Calculated properties

r2SCAN with HSE06 band edges predicts that Li on Sr's site in Sr2TaN3 [Cmc21] (remark: further charges may be stable) has a no. of unpaired electrons for defect charge 0 of 1 and a no. of unpaired electrons for defect charge -1 of 0.00. r²SCAN gives TiPt3Zn2 [No. 123] a d ln μ/d ln V of the magnetic moment μ of 0.65 and a bulk modulus −V(∂P/∂V) of 198 GPa. r²SCAN predicts that CoInAs [Pmn21] has an E_form of -0.05 eV atom⁻¹. r2SCAN+rVV10 gives C28H28N2NiO2S4 [No. 2] a C 2p orbital occupancy per atom of 2.7, an occupied C 2p band centre relative to the VBM of -5.87 eV, an O 2p orbital occupancy per atom of 4.1, an occupied O 2p band centre relative to the VBM of -6.21 eV, a S 3p orbital occupancy per atom of 4.3 and an occupied S 3p band centre relative to the VBM of -2.77 eV. r2SCAN+U+rVV10 predicts that Ba2MnI6 [No. 14] has a magnitude of the Mn spin magnetic moment with spin-orbit coupling of 4.61 μ_B. GGA-PBEsol predicts that HfZr3Ag2 [P4mm] has a softest optical mode frequency at q = 0 (negative if unstable) of 70.21 cm-1. r²SCAN gives Ti5H6 [No. 71] a magnetization of 0.010 T and a spin polarization ratio at the Fermi level of 3 %. r2SCAN+U predicts that CrVO3 [R-3] (at 300 K) has a Λ_median of heat-carrying phonons of 68 nm, a v_median of heat-carrying phonons of 4.3 km s⁻¹ and a κ-weighted median phonon relaxation time of 14 ps. r2SCAN+rVV10 gives Ba6Ga2I3Br [C2/m] a volume of 42.3 Å3/atom. r2SCAN+U predicts that NaAgNpCl6 [P-31c] has an Ag 4d orbital occupancy per atom of 9.9, an occupied Ag 4d band centre relative to the VBM of -1.30 eV, a Np 6d orbital occupancy per atom of 2.1, a Np 5f orbital occupancy per atom of 3.8, an occupied Np 5f band centre relative to the VBM of -1.20 eV and a Cl 3p orbital occupancy per atom of 5.4. r2SCAN+rVV10 with HSE06 band edges predicts that Fm-3m Cu(111) on Fm-3m K2Se(111), fit 2 (remark: this method failed a lab check: a barrier's change between two metals on one substrate) has an n-SBH of -0.00915 eV and a p-SBH of 2.97 eV. r²SCAN predicts that TaRu3 [No. 44] has an imaginary dielectric function ε_2 (interband only) at 0.5 eV of 66, an imaginary dielectric function ε_2 (interband only) at 0.75 eV of 58, an imaginary dielectric function ε_2 (interband only) at 1 eV of 58, an imaginary dielectric function ε_2 (interband only) at 1.25 eV of 54, an imaginary dielectric function ε_2 (interband only) at 1.5 eV of 50 and an imaginary dielectric function ε_2 (interband only) at 2 eV of 43. LDA+U gives ordered CrS1.5Se0.5 [No. 156] (at 2 gigapascals) a volume of 15.4 Å3/atom. r2SCAN+rVV10 predicts that C9H9NO2 [No. 2] has an average C Bader charge of 0.30 e, an average H Bader charge of 0.11 e, an average O Bader charge of -1.21 e and an average N Bader charge of -1.30 e. r2SCAN+rVV10 predicts that Ba5GeBi2 [No. 62] has a Ba–Ge nearest-neighbor distance of 3.23 Å and a Ba–Bi nearest-neighbor distance of 3.60 Å. r²SCAN predicts that Ca2Mg3Pt2In [Cm] has a total DOS at the Fermi energy calculated with SOC of 0.52 per eV per atom. HSE predicts that CsBaAsSe4 [No. 11] has a computed band gap of 1.79 eV. HSE gives Cs3SbTe3 [No. 160] a computed band gap of 2.02 eV. GGA-PBEsol gives LaCuPO [No. 166] an E_form of -1.79 eV atom⁻¹. r2SCAN+U gives MgNiPdO4 [No. 74] (evaluated at temperature T = 300 K) a Λ_median of heat-carrying phonons of 210 nm, a v_median of heat-carrying phonons of 3.6 km s⁻¹ and a κ-weighted median phonon relaxation time of 54 ps. r²SCAN gives the 99Ru Mössbauer spectrum of FeRuSi2 [P4/mmm] a δ_IS (Ru, rel. to Ru metal) of -0.40 mm/s, a signed quadrupole coupling constant (QCC) of Ru of -0.21 mm/s, an electric field gradient (EFG) V_zz at ruthenium nuclei of -2.67 ×10²¹ V/m² and an EFG asymmetry (Ru) of 0.65. HSE gives LaGdO2Cl2 [No. 99] a computed band gap of 5.81 eV. SevenNet-l3i5 (machine-learned potential) predicts that cesium hexafluoroiridate(IV) [No. 164] has a Voigt–Reuss–Hill shear modulus of 4.53 GPa, a VRH Young's modulus of 12.47 GPa, a second-order elastic constant C11 of 33.18 GPa, a second-order elastic constant C12 of 15.15 GPa, a second-order elastic constant C13 of 10.36 GPa and a second-order elastic constant C33 of 19.58 GPa. r²SCAN predicts that D019 Fe3Ga has a spectral width of the indefinite-permittivity range of 0.00 eV and a mean interband ε″ (800–2500 nm) of 33.